r2SCAN+rVV10 run on NaCu2TaSe4 (space group P-42m) finished: E_above_hull = 42 meV/atom, cohesive energy = 4.29 eV/atom, calculated density = 4.84 g/cm³, SOC-corrected formation energy = -0.723 eV/atom
r2SCAN run on TbNi2Si2 (space group I4/mmm) (remark: metallic, and in good metals electrons carry most of the heat) finished: electronic thermal conductivity from the Wiedemann–Franz law at room temperature = 43 W/m·K, K/G = 1.88, longitudinal elastic wave velocity (vl) = 5.81 km/s, transverse speed of sound = 3.24 km/s, mean sound velocity vm = 3.61 km/s, ΘD = 438 K, glass limit of κ_lat = 1.1 W/m·K
r2SCAN+rVV10 run on Ba2LaAl2Sb4 (space group C2/m) finished: La quadrupolar coupling magnitude = 35.6 MHz, highest nuclear quadrupole resonance frequency of lanthanum = 7.57 MHz, electric field gradient (EFG) Vzz at aluminum nuclei = -1.56 ×10²¹ V/m², EFG asymmetry parameter η at the Al site = 0.19, Al quadrupolar coupling magnitude = 5.52 MHz, highest nuclear quadrupole resonance frequency of aluminum = 1.65 MHz
r2SCAN with HSE06 band edges run on CaAu2O4 (space group I41/a), Co_Ca center, in equilibrium with the host's decomposition products finished: formation energy ΔEf with the Fermi level at the center of the bandgap = 2.86 eV
r2SCAN+U+rVV10 run on K2WBr6 (space group I4/m) finished: closest W–Br contact distance = 2.53 Å, closest K–Br contact distance = 3.39 Å
r2SCAN+rVV10 run on Pm-3m VIr3(111) on Pm-3m ZrRh3(111) finished: work of separation per unit area = 5.79 J m⁻², shortest nearest-neighbour distance across the interface = 2.61 Å, Φ(VIr3) − Φ(ZrRh3) = 0.849 eV
r2SCAN run on La2MgPd3Sb4 (space group P-4m2) finished: CIE 1976 lightness = 74, colour parameter a* = 0.00, CIELAB b* (+ yellow, − blue) = -1, chroma C* = 1
r2SCAN run on rutile GeO2 (space group P42/mnm), N_O–V_O center finished: binding energy Eb for (N_O–V_O)²⁺ formed from N_O⁰ + V_O²⁺ (positive = bound) = 0.46 eV, binding energy Eb for (N_O–V_O)⁺ formed from N_O⁻ + V_O²⁺ (positive = bound) = 1.43 eV, binding energy Eb for (N_O–V_O)⁻ formed from N_O⁻ + V_O⁰ (positive = bound) = 0.39 eV
r2SCAN run on KLi6IrO6 (space group R-3m) finished: E_coh (SOC) = 4.18 eV/atom
r2SCAN run on BaIn4 (space group I4/mmm) finished: Ba 5d PDOS at EF (states/eV/Ba atom) = 0.16, In 5s PDOS at EF (states/eV/In atom) = 0.031, In 5p PDOS at EF (states/eV/In atom) = 0.16
r2SCAN+rVV10 run on Li2Tl2USe4 (space group C2/m) finished: theoretical energy band gap = 0.57 eV
r2SCAN run on Sc2Pd2Zn (space group Immm) finished: reflectance dip wavelength = 510 nm, R at the reflectance dip = 39 %